Simulation summary

| Formula | Symmetry | System | lab value | Theory | Remark | Result |
|---|---|---|---|---|---|---|
| Mo2N4NbTa2W | Amm2 | - | - | PBEsol | - | calculated band gap E_g 0.00 eV |
| Ca2CdAs2 | Cmc21 | at 300 K | - | r2SCAN+rVV10 | - | phonon frequency below which 50% of the heat is carried 36 1/cm; phonon frequency below which 90% of the heat is carried 119 1/cm |
| C16H12N2O8Zn | Fdd2 | - | - | r2SCAN+rVV10 | - | electron effective mass m_n* (density of states) 6.2 m₀; electron effective density of states (Nc) at room temperature 3.9e+20 cm⁻³; energy separation between the two lowest conduction bands 0.00 eV; effective mass of holes 21 m₀; m*_DOS,h 18 m₀; effective valence band density of states (300 K) 2e+21 cm⁻³ |
| C15H15NSe2 | P-1 | C vacancy defect (v_C), Wyckoff site 2i, x = 0.19, y = 0.49, z = 0.4 | - | r2SCAN+rVV10 with HSE06 band edges | - | trap level E_t − E_v (0/2+) 0.37 eV; trap depth E_c − E_t (0/2+) 3.42 eV |
| Sr3Sc2O6 (strontium scandium oxide) | I4/mmm | Li atom occupying a Sr lattice site (Li_Sr), 4e site at (0, 0, 0.18), most favorable growth conditions for the defect | - | r2SCAN with HSE06 band edges | further charges may be stable | formation energy at the VBM for charge state +1 2.01 eV; formation energy at the VBM for charge state 0 1.96 eV; formation energy at the VBM for charge state -1 2.58 eV |
| Zr4SiC2Sb | P-6m2 | - | - | r2SCAN | - | mean Bader charge on zirconium atoms 1.66 e; mean Bader charge on silicon atoms -1.25 e; mean Bader charge on carbon atoms -2.17 e; mean Bader charge on antimony atoms -1.06 e |
| TaNb6MoC4 (tantalum niobium molybdenum carbide) | P3m1 | - | - | PET-OMAD-S (machine-learned potential) | - | compression modulus 202 GPa |
| PSbSnZn | I212121 | at a temperature of 600 K | - | r2SCAN+rVV10 | - | median mean free path Λ of thermal energy carriers 84 nm; median group velocity v_g of the heat carriers 2.1 km/s; κ-weighted median phonon relaxation time 34 ps |
| Ti2PtAl | Immm | - | - | r2SCAN | - | ω_p 4.70 eV; Fermi-surface rms average of v_F 4.55 ×10⁵ m/s; bulk resistivity × electron mean free path 10.9 ×10⁻¹⁶ Ω m²; minimum plasma frequency 3.54 eV; largest principal plasma frequency 5.80 eV; resistivity–mean free path product along the best axis 7.08 ×10⁻¹⁶ Ω m² |
| V2Se3 (vanadium selenide) | P-1 | - | - | r2SCAN | - | normalized volume derivative of the magnetic moment, (V/M)(dM/dV) 0.40; inverse volume compressibility 66.7 GPa |
| Ba2HfVS6 (barium hafnium vanadium sulfide) | Fm-3m | - | - | r2SCAN | - | ε_2 at 3 eV excluding the intraband (Drude) term 7.7; ε_2 at 5 eV excluding the intraband (Drude) term 4.5 |
| Mn4Fe3Ga2 | P-1 | - | - | r2SCAN | - | compression modulus 104 GPa |
| BaSrMnWO6 | F-43m | - | - | r2SCAN+U shifted to the HSE06 gap | - | zero-frequency electronic refractive index 2.11; ε_inf 4.47; 589 nm refractive index 2.18; Abbe number 22; lowest photon energy with direct absorption coefficient α_dir ≥ 1 μm⁻¹ 3.22 eV; calculated blueshift of the absorption onset from the bandgap 0.19 eV |
| gallium monosulfide | P-6m2 | - | GaS (hexagonal, P63/mmc): electronic permittivity = 6.7 (in the basal plane) | r2SCAN+rVV10 and r2SCAN | - | main Raman peak position 189 1/cm; area percentage of the strongest Raman peak 59; Raman scattering efficiency of the most intense mode 1900 ×10⁻⁹ per cm per sr; Raman efficiency summed over all modes 3300 ×10⁻⁹ per cm per sr; mean ε_∞ 5.90 |
| Rb2Ag2PaSe4 (rubidium silver protactinium selenide) | C2/m | - | - | r2SCAN+rVV10 | - | shortest Ag–Se distance 2.65 angstrom; shortest Pa–Se distance 2.88 angstrom; shortest Rb–Se distance 3.44 angstrom |
| Al20La20O60 glass | - | W atom occupying an Al site (W_Al) | - | HSE06 | this method failed its lab check; a learned potential made the glass | standard deviation of the (+3/+2) charge transition level above the VBM across sites 0.20 eV; standard deviation of the (+2/+1) charge transition level above the VBM across sites 0.39 eV; standard deviation of the (+1/0) charge transition level above the VBM across sites 0.36 eV; standard deviation of the (0/-1) charge transition level above the VBM across sites 0.25 eV; standard deviation of the (+2/0) charge transition level above the VBM across sites 0.25 eV |
| Cu2Al2Se3S | C2 | Al vacancy | - | r2SCAN with HSE06 band edges | - | number of unpaired electrons in the -2 charge state 1; number of unpaired electrons in the -3 charge state 0.00 |
| Nb3MoO8 (niobium molybdenum oxide) | Cm | - | - | r2SCAN | - | atomic volume 13.3 Å^3/atom |
| Na3Sc2RhO6 (sodium scandium rhodium oxide) | C2/m | - | - | r2SCAN | - | hole mass along the b-axis 4.6 m₀; hole effective mass along the a axis 4.6 m₀; hole effective mass m_h* normal to the (001) plane 5.7 m₀ |
| GeSe2SnY4 | I-4m2 | - | - | r2SCAN+rVV10 | - | shortest Y–Ge distance 2.89 angstrom; shortest Y–Se distance 2.92 angstrom; shortest Y–Sn distance 2.95 angstrom |
| CsInO2 (cesium indium oxide) | Pna21 | - | - | HSE06 | - | calculated band gap E_g 3.45 eV |
| Zr3AuP (zirconium gold phosphide) | Cmcm | - | - | r2SCAN | - | ω_p 3.01 eV; Fermi-surface rms average of v_F 2.94 ×10⁵ m/s; bulk resistivity × electron mean free path 17.3 ×10⁻¹⁶ Ω m²; minimum plasma frequency 2.35 eV; largest principal plasma frequency 3.94 eV; resistivity–mean free path product along the best axis 11.1 ×10⁻¹⁶ Ω m² |
| Cs2NiVSe4 | C2/c | - | - | r2SCAN+rVV10 | - | shortest V–Se distance 2.30 angstrom; shortest Ni–Se distance 2.34 angstrom; shortest Cs–Se distance 3.54 angstrom |
| scheelite zirconium orthogermanate | - | - | - | r2SCAN | - | calculated band gap E_g 4.54 eV |